CsKSb [R-3m, no. 166]; HSE06 with spin-orbit coupling; SOC-included electronic gap at the HSE06 level: 0.74 eV; signed inversion gap at the HSE06 level (positive if normal, negative if inverted): 0.78 eV